compound & space group & theory & result \\
\hline
Ba2AgZn & P4/mmm & r2SCAN & Ba 5d contribution to N(E_F) in states per eV per Ba atom 1.21; Ag 4d contribution to N(E_F) in states per eV per Ag atom 0.042; Zn 3d contribution to N(E_F) in states per eV per Zn atom 0.007 \\
MgPtIn & P-62m & r2SCAN & Pt 5d contribution to N(E_F) in states per eV per Pt atom 0.16; In 5s contribution to N(E_F) in states per eV per In atom 0.092; In 5p contribution to N(E_F) in states per eV per In atom 0.46 \\
ZrMoP & P-62m & r2SCAN & Zr 4d contribution to N(E_F) in states per eV per Zr atom 0.24; Mo 4d contribution to N(E_F) in states per eV per Mo atom 0.77; P 3p contribution to N(E_F) in states per eV per P atom 0.079 \\
TlYbInTe3 & Cmcm & r2SCAN+rVV10 & Te 5s contribution to N(E_F) in states per eV per Te atom 0.004; Te 5p contribution to N(E_F) in states per eV per Te atom 0.033 \\
Zr3Co8Au & P3m1 & r2SCAN & Zr 4d contribution to N(E_F) in states per eV per Zr atom 0.74; Co 3d contribution to N(E_F) in states per eV per Co atom 1.07; Au 5d contribution to N(E_F) in states per eV per Au atom 0.11 \\
NbCrNi6 & Pmm2 & r2SCAN & Nb 4d contribution to N(E_F) in states per eV per Nb atom 0.43; Cr 3d contribution to N(E_F) in states per eV per Cr atom 1.11; Ni 3d contribution to N(E_F) in states per eV per Ni atom 0.57 \\
Cu5Au2 & C2/m & r2SCAN & Cu 3d contribution to N(E_F) in states per eV per Cu atom 0.099; Au 5d contribution to N(E_F) in states per eV per Au atom 0.077 \\
CaTiRuO6 & P-3 & r2SCAN & Ca 3d contribution to N(E_F) in states per eV per Ca atom 0.050; Ti 3d contribution to N(E_F) in states per eV per Ti atom 0.080; Ru 4d contribution to N(E_F) in states per eV per Ru atom 1.52; O 2p contribution to N(E_F) in states per eV per O atom 0.40 \\
Sr3PtCu & P21/m & r2SCAN & Sr 4d contribution to N(E_F) in states per eV per Sr atom 0.58; Pt 5d contribution to N(E_F) in states per eV per Pt atom 0.11; Cu 3d contribution to N(E_F) in states per eV per Cu atom 0.057 \\
Sr2Zn2Ga3 & C2/m & r2SCAN & Sr 4d contribution to N(E_F) in states per eV per Sr atom 0.67; Zn 3d contribution to N(E_F) in states per eV per Zn atom 0.010; Ga 4s contribution to N(E_F) in states per eV per Ga atom 0.029; Ga 4p contribution to N(E_F) in states per eV per Ga atom 0.42 \\
ordered Ta0.5Nb0.5W0.5Mo1.5 & P21/m & r2SCAN & Ta 5d contribution to N(E_F) in states per eV per Ta atom 0.40; Nb 4d contribution to N(E_F) in states per eV per Nb atom 0.44; W 5d contribution to N(E_F) in states per eV per W atom 0.30; Mo 4d contribution to N(E_F) in states per eV per Mo atom 0.38 \\
EuCd2 & Imma & r2SCAN & Eu 5d contribution to N(E_F) in states per eV per Eu atom 0.86; Eu 4f contribution to N(E_F) in states per eV per Eu atom 0.43; Cd 4d contribution to N(E_F) in states per eV per Cd atom 0.005 \\
CrNi5Rh6 & Cmmm & r2SCAN & Cr 3d contribution to N(E_F) in states per eV per Cr atom 0.79; Ni 3d contribution to N(E_F) in states per eV per Ni atom 0.91; Rh 4d contribution to N(E_F) in states per eV per Rh atom 0.89 \\
Zr20Si13 & P2/m & r2SCAN & Zr 4d contribution to N(E_F) in states per eV per Zr atom 0.66; Si 3p contribution to N(E_F) in states per eV per Si atom 0.093 \\
Mn2Pd3Pt2 & C2/m & r2SCAN & Mn 3d contribution to N(E_F) in states per eV per Mn atom 0.27; Pd 4d contribution to N(E_F) in states per eV per Pd atom 0.80; Pt 5d contribution to N(E_F) in states per eV per Pt atom 0.97 \\
TiMoGe & Pnma & r2SCAN & Ti 3d contribution to N(E_F) in states per eV per Ti atom 0.71; Mo 4d contribution to N(E_F) in states per eV per Mo atom 0.52; Ge 4s contribution to N(E_F) in states per eV per Ge atom 0.007; Ge 4p contribution to N(E_F) in states per eV per Ge atom 0.074 \\